Calculated properties

## BaAl2Cl8 (P2/c, No. 13)
r2SCAN+rVV10 results
bulk-to-shear modulus ratio: 2.90
longitudinal speed of sound: 2.64 km s⁻¹
sound velocity v_T (shear mode): 1.28 km s⁻¹
Debye sound velocity v_D: 1.44 km s⁻¹
Debye temperature (Θ_D): 139 K
minimal lattice thermal conductivity (k_min): 0.30 W/(m K)

## Zr5RuSb3 (P63/mcm, No. 193)
r²SCAN results
N(E_F) including spin-orbit coupling: 0.94 per eV per atom

## Ca2Mg2As2O (I4/mmm, No. 139), T = 300 K
r²SCAN results
median heat-carrier MFP: 27 nm
κ-weighted median phonon speed: 3.2 km s⁻¹
median lifetime of the phonons responsible for heat conduction: 7.7 ps

## Ca2C (P4/mmm, No. 123)
r²SCAN results
V_zz(C): -5.84 ×10²¹ V/m²
C-site field-gradient asymmetry parameter: 0.00

## half-Heusler ScPdSb
GGA-PBEsol results
wavenumber of the lowest-lying optical phonon at the Brillouin zone centre (negative if imaginary): 173.5 cm^-1

## Au3Sn2Sb2 (C2/m)
HSE results
calculated band gap: 0.00 eV

## TiTaMo4 (F-43m, No. 216)
WC results
remark: doubtful: it includes the strain energy of another functional's geometry
formation energy from the elements: 0.03 eV/atom

## TiNb11 (Cmmm, No. 65)
r²SCAN results
intensity reflection coefficient at 450 nm: 56 %
intensity reflection coefficient at 550 nm: 52 %
intensity reflection coefficient at 633 nm: 55 %
intensity reflection coefficient at 650 nm: 56 %

## TiRh5Si (P4/mmm)
r²SCAN results
intensity reflection coefficient at 450 nm: 66 %
intensity reflection coefficient at 550 nm: 55 %
intensity reflection coefficient at 633 nm: 53 %
intensity reflection coefficient at 650 nm: 54 %

## a-Ta0.71Hf0.22Zr0.07O2.355
r2SCAN with HSE06's shift results
remark: a learned potential made the glass
calculated optical gap E_opt from Tauc extrapolation: 4.765 eV
n at 633 nm: 2.109

## Pd2IrTe4 (C2/m, No. 12)
r²SCAN results
remark: elastically unstable
C46: -19.9 GPa

## Zn2GeO4 (Fd-3m), temperature: 300
Boltzmann equation in PET-MAD, on a structure that the potential relaxed and DFT didn't results
wave-like tunneling fraction of κ_L at 300 K from the Boltzmann transport equation with a machine learning potential: 4.78 %
four-phonon scattering fraction for heat-carrying phonons at 300 K (BTE, MLIP): 6.5 %
MLIP-BTE mean free path Λ_50 at 50% thermal conductivity accumulation at 300 K: 60.1 nm
BTE-calculated a-axis lattice thermal conductivity κ_L at T = 300 K using a machine learning potential (MLP): 11.49 W/(m K)
bb component of the lattice thermal conductivity tensor at 300 K (BTE with MLIP force constants): 11.49 W/(m K)
lattice thermal conductivity κ_L in the c direction at 300 K from the phonon BTE with a machine learning interatomic potential: 11.49 W/(m K)

## K3GdI6 (C2, No. 5)
HSE results
calculated band gap: 4.25 eV

## BaSrNi3 (P3m1)
r2SCAN+rVV10 results
V_zz(Ba): -12.3 ×10²¹ V/m²
Ba-site field-gradient asymmetry parameter: 0.00
size of the Ba NMR quadrupolar coupling C_Q: 70.1 MHz
max. NQR freq. (Ba): 35.1 MHz
V_zz(Sr): -4.87 ×10²¹ V/m²
Sr-site field-gradient asymmetry parameter: 0.00

## Rb2SeOF4 (Cmcm)
r²SCAN results
bulk modulus B: 27 GPa

## V12Si3As (Pmmm, No. 47)
r²SCAN results
volume per atom: 12.9 A^3/atom

## MgSnSbBi (R3m, No. 160)
MS2 results
electronic density of states near the Fermi level (within about 0.2 eV): 0.237 states/eV per atom
mean magnitude of the group velocity on the Fermi surface: 3.745 10⁵ m/s

## ZnBeTe2 (I-42d, No. 122)
r²SCAN results
Kurtz–Perry effective second-harmonic generation coefficient d_KP: 21.5 pm/V
d_max for E(2ω) ∥ E(ω): 29.3 pm/V
Miller δ: 0.082 pm/V

## a-Ta0.76Ba0.15Ge0.09O2.23
r2SCAN+rVV10 results
remark: a learned potential made the glass; this method failed its lab check; its conductivities tend to be low
harmonic (Allen-Feldman) thermal conductivity at 600 K: 0.704 W/(m K)

## Ag2CdSiSe4 (I-42m, No. 121), H interstitial
HSE results
transition level ε(+1/-1) measured from the VBM: 1.14 eV
transition level ε(+1/-1) measured down from the CBM: 0.26 eV

## Li3P7 (P212121, No. 19), self-trapped hole (STH)
r²SCAN results
remark: no self-trapped carrier was found
polaron stabilization energy: 0.00 eV

## crystalline Hf3V electrode on a-Al2O3, with 4.5 interfacial O atoms per nm²
r2SCAN with HSE06 band edges results
remark: a learned potential made the glass; doubtful
hole injection barrier: 5.137 eV

## SrAmO4 (Pbcm, No. 57)
r2SCAN shifted to the HSE06 gap results
calculated energy difference ΔE (absorption onset minus band gap): 0.20 eV
energy at which direct absorption first reaches 10 per micrometre: 2.05 eV
direct contribution to the absorption coefficient at 589 nm: 13 per μm
theoretical maximum power conversion efficiency of a 0.5 μm thick solar cell from direct absorption: 22.7 %

## monoclinic Ba2BiTaO6, -1% uniaxial deformation along [001]
GGA-PBEsol results
wavenumber of the lowest-lying optical phonon at the Brillouin zone centre (negative if imaginary): 55.72 cm^-1
average high-frequency dielectric constant: 5.671
n_avg (long-wavelength limit, mean over directions): 2.381

## Sn2(PO4)Cl (Ama2, No. 40)
r²SCAN results
energy separation ΔE to the next valence band: 0.20 eV

## SrGa2B2O7 (Cmcm)
r²SCAN results
one-dimensional rms displacement of Sr atoms at 0 K: 0.042 Å
one-dimensional rms displacement of Ga atoms at 0 K: 0.038 Å
one-dimensional rms displacement of B atoms at 0 K: 0.055 Å
one-dimensional rms displacement of O atoms at 0 K: 0.059 Å

## Ca2MnN3 (C2/c, No. 15)
r²SCAN results
N a-axis RMS displacement at 298 K: 0.106 Å
square root of the b-axis mean-square displacement of N at 298 K: 0.097 Å
root mean square atomic displacement (N, ∥ c, 298 K): 0.086 Å

## TlAlSb2 (I-42d, No. 122)
HSE06+D3 results
volume per atom: 31.2 A^3/atom

## ordered Sr2Zn0.5Cd0.5Bi2 (Cm, No. 8), +3.6% biaxial strain parallel to (001)
HSE results
calculated E_g^dir: 0.361 eV

## Hf3Fe4P4 (Immm)
r²SCAN results
minimum iron–phosphorus bond distance d_min: 2.29 Å
minimum hafnium–phosphorus bond distance d_min: 2.64 Å

## Ta3Mo13 (Amm2), Sc substituting for Ta (site 1 of 2), 1 in 6
GGA-PBEsol results
electronic density of states near the Fermi level (within about 0.4 eV): 0.548 states/eV per atom

## Ca4Ir6O19 (I23, No. 197)
r²SCAN results
number of electrons in occupied 5d states per Ir atom: 6.4
normalized first moment of the occupied Ir 5d projected density of states about E_F: -4.31 eV
number of electrons in occupied 2p states per O atom: 4.9
normalized first moment of the occupied O 2p projected density of states about E_F: -3.99 eV